Computed values

| compound | symmetry | system | method | shortest distance between the two Co atoms [Å] |
|---|---|---|---|---|
| CoAl13Nb12 | No. 8 | closely spaced dopants | r2SCAN | 2.581 |